Simulation summary

Q: What does DFT-r2SCAN give for O substituting for N (site 2 of 4) in Hf6TiN7 in R-3m (14.3% O)?
A: The electronic density of states near the Fermi level (within about 0.4 eV) is 0.332 states/eV per atom.

Task: estimate the HSE12s result for Ga replacing Si (9-fold site) in Pd6LaSi4 in #187 (on 1 of 12 sublattice sites).
Answer: electronic density of states near the Fermi level (within about 0.4 eV) 0.355 states/eV per atom

Q: What does DFT-PBEsol give for neutral antisite Pd on the Ag sublattice in Ag2Pd5Zr in #139 (32-atom host supercell)?
A: The electronic density of states near the Fermi level (within about 0.4 eV) is 0.377 states/eV per atom.

Task: estimate the DFT-PBEsol result for Cu8Pd3NiSi4 in #71.
Answer: electronic density of states near the Fermi level (within about 0.4 eV) 0.323 states/eV per atom

Q: What does DFT-HSE06 give for a neutral Zn vacancy (site 2 of 3) in InZn3Au4 in #123 (32-atom host supercell)?
A: The electronic density of states near the Fermi level (within about 0.4 eV) is 0.231 states/eV per atom.

Q: What does optB88-vdW give for IrHf in #123?
A: The electronic density of states near the Fermi level (within about 0.4 eV) is 0.768 states/eV per atom.

Task: estimate the LAK result for a neutral N vacancy (site 2 of 2) in WTaN in #157 (27-atom host supercell).
Answer: electronic density of states near the Fermi level (within about 0.4 eV) 0.476 states/eV per atom

Task: estimate the DFT (LDA) result for W2S3O3 in #12.
Answer: electronic density of states near the Fermi level (within about 0.4 eV) 0.160 states/eV per atom

Task: estimate the r²SCAN+D4 result for a neutral Cu vacancy (site 4 of 4) in In3Cu8Ag in #156 (36-atom host supercell).
Answer: electronic density of states near the Fermi level (within about 0.4 eV) 0.319 states/eV per atom

Q: What does DFT-r2SCAN give for Al7Cu in #123 (remark: doubtful)?
A: The electronic density of states near the Fermi level (within about 0.4 eV) is 0.327 states/eV per atom.

Q: What does DFT-r2SCAN give for Pd9FeTi2 in #123 ([001]–[100] shear strain: +1.5%)?
A: The electronic density of states near the Fermi level (within about 0.4 eV) is 0.476 states/eV per atom, the spin polarisation near the Fermi level is -19.12 % and the maximum site-projected spin moment is 3.568 Bohr magnetons.

Q: What does mBEEF give for CoHfSi in #62?
A: The electronic density of states near the Fermi level (within about 0.4 eV) is 0.645 states/eV per atom.

Task: estimate the DFT-PBEsol result for In2Ba3Se6 in #139.
Answer: electronic density of states near the Fermi level (within about 0.4 eV) 0.223 states/eV per atom

Q: What does LAK give for Zr2Hf2CN2 in #119 (m/n superlattice, m = 1, n = 1)?
A: The electronic density of states near the Fermi level (within about 0.4 eV) is 0.493 states/eV per atom.

Task: estimate the DFT-r2SCAN result for Pd2Ta in #12.
Answer: electronic density of states near the Fermi level (within about 0.4 eV) 0.560 states/eV per atom

Task: estimate the BEEF-vdW result for a neutral Co vacancy (8-fold site) in NiCo3Fe4 in #47 (32-atom host supercell).
Answer: electronic density of states near the Fermi level (within about 0.4 eV) 0.912 states/eV per atom, spin polarisation near the Fermi level -69.98 %, total magnetic moment per cell 64.89 Bohr magnetons and maximum site-projected spin moment 2.759 Bohr magnetons

Q: What does DFT-r2SCAN give for TcUC2 in #62?
A: The electronic density of states near the Fermi level (within about 0.4 eV) is 1.204 states/eV per atom.

Task: estimate the DFT-PBEsol result for Co replacing Pd (site 3 of 4) in AgPd9Zr2 in #123 (on 1 of 18 sublattice sites).
Answer: electronic density of states near the Fermi level (within about 0.4 eV) 0.642 states/eV per atom, spin polarisation near the Fermi level -19.59 %, total magnetic moment per cell 1.765 Bohr magnetons and maximum site-projected spin moment 1.373 Bohr magnetons

Task: estimate the DFT-r2SCAN result for Pt4Zn3Nb in #139.
Answer: electronic density of states near the Fermi level (within about 0.4 eV) 0.560 states/eV per atom, ω_max(Γ) of the simulation cell 226.3 cm-1 and mixing energy relative to NbPt and ZnPt in the P4/mmm structure 152.0 meV/atom

Task: estimate the DFT-PBEsol result for In2PdLa in #63.
Answer: electronic density of states near the Fermi level (within about 0.4 eV) 0.575 states/eV per atom and ω_max(Γ) of the simulation cell 157.2 cm-1

Task: estimate the DFT-r2SCAN result for Y2Pt3AuAl4 in P-4m2.
Answer: electronic density of states near the Fermi level (within about 0.4 eV) 0.550 states/eV per atom

Task: estimate the SCAN+rVV10 result for Fe replacing Ru in Al6Ru in #63 (on 1 of 4 sublattice sites).
Answer: electronic density of states near the Fermi level (within about 0.4 eV) 0.290 states/eV per atom

Task: estimate the DFT-r2SCAN result for Al2TaTi3N2 in #164 (-1.5% strain applied along the [11-20] axis).
Answer: electronic density of states near the Fermi level (within about 0.4 eV) 0.362 states/eV per atom, strain-induced change in total energy 2.995 meV/atom and uniaxial stress (tension positive) -4.765 GPa

Q: What does DFT-PBEsol give for GaAl2Zn3Au3Ti3 in #2 (P-1 site ordering, fraction of unlike pairs = 67%)?
A: The electronic density of states near the Fermi level (within about 0.4 eV) is 0.590 states/eV per atom.